{"compound": "Hg2Cs2Br2I3Cl", "space_group": "Pm", "system": "-1.6% uniaxial strain along [001]", "method": "r2SCAN", "total energy per atom referenced to zero strain [meV per atom]": 0.348, "longitudinal stress in uniaxial tension (+) or compression (−) [GPa]": -0.113}
{"compound": "Mg3SrSiN4", "space_group": "I41/a", "system": "Li substituting for Sr", "method": "r2SCAN with HSE06 band edges", "remark": "further charges may be stable", "number of unpaired electrons in the 0 charge state": 1, "number of unpaired electrons in the -1 charge state": 0.00}
{"compound": "ZnMgGe2O6", "space_group": "C2/c", "method": "GW (G0W0 from r2SCAN)", "calculated band gap [eV]": 5.00}
{"compound": "CuCdGaS3", "space_group": "Cm", "method": "HSE06 + SOC", "intrinsic electron or hole concentration at 900 K [per cm³]": 6.7e+15}
{"compound": "Bi6Sr4Se13", "space_group": "P21/m", "method": "r2SCAN+rVV10 shifted to the HSE06 gap", "static index of refraction (electronic only)": 3.48, "ion-clamped dielectric constant": 12.1, "index of refraction at 589 nm": 4.56, "static electronic birefringence": 0.484, "double refraction for 589 nm light": 1.353, "direct optical absorption onset E_onset at 1 μm⁻¹ [eV]": 0.92}
{"compound": "VGa2KO6", "space_group": "C2/c", "method": "r2SCAN shifted to the HSE06 gap", "static index of refraction (electronic only)": 1.82, "ion-clamped dielectric constant": 3.33, "index of refraction at 589 nm": 1.87, "static electronic birefringence": 0.014, "double refraction for 589 nm light": 0.012, "reciprocal dispersive power": 28}
{"compound": "As2Te2Se", "space_group": "R-3m", "method": "r2SCAN+rVV10", "As 4s PDOS per atom integrated over occupied states": 1.9, "occupied As 4s band center relative to the valence band maximum [eV]": -10.54, "As 4p PDOS per atom integrated over occupied states": 2.9, "Te 5s PDOS per atom integrated over occupied states": 1.9, "occupied Te 5s band center relative to the valence band maximum [eV]": -11.12, "Te 5p PDOS per atom integrated over occupied states": 4.1}
{"compound": "InLi5Br8", "space_group": "F-43m", "method": "r2SCAN+rVV10", "m_e* [m_0]": 0.32}
{"compound": "Suzuki phase CdNa6Cl8", "system": "S substituting for Cl, site 24e at 0.24 0 0, in the growth that favours it most", "method": "r2SCAN with HSE06 band edges", "formation energy at the VBM for charge state +3 [eV]": -1.05, "formation energy at the VBM for charge state +2 [eV]": -0.45, "formation energy at the VBM for charge state +1 [eV]": 0.39, "formation energy at the VBM for charge state 0 [eV]": 1.98, "formation energy at the VBM for charge state -1 [eV]": 4.52}
{"compound": "Zn2Cu9La3", "space_group": "Immm", "method": "r2SCAN", "lightness in the CIE L*a*b* color space": 82, "a*": 1, "CIELAB b*": 7, "CIELAB chroma": 7}
{"compound": "Sc2Ir3Zn", "space_group": "P-3m1", "system": "(10-10) surface, 11.5 Å film", "method": "BLYP", "N(E) within ~0.2 eV of E_F [states/eV per atom]": 0.528}
{"compound": "SnCu6Rb2Ge", "space_group": "R3m", "method": "PBEsol", "volume per atom [Å^3/atom]": 21.2}
{"compound": "rutile GeO2", "space_group": "P42/mnm", "system": "Sb substituting for Ge next to an O monovacancy", "method": "r2SCAN", "E_b (> 0 is attractive) for Sb(Ge)⁺¹ + V(O)⁺² ⇌ (Sb(Ge)-V(O))⁺³ [eV]": -1.42, "E_b (> 0 is attractive) for Sb(Ge)⁺¹ + V(O)⁰ ⇌ (Sb(Ge)-V(O))⁺¹ [eV]": 1.29}
{"compound": "Al4As2S3", "space_group": "Imm2", "method": "r2SCAN+rVV10", "ΔH_f [eV per atom]": -0.93}
{"compound": "diamond cubic Si", "space_group": "Fd-3m", "system": "Si vacancy", "method": "HSE06", "spin magnetic moment in the +2 charge state [μB]": 0, "spin magnetic moment in the +1 charge state [μB]": 1}
{"compound": "Ga3RbTe4", "space_group": "P2/m", "method": "r2SCAN+rVV10", "volume per atom [Å^3/atom]": 33.6}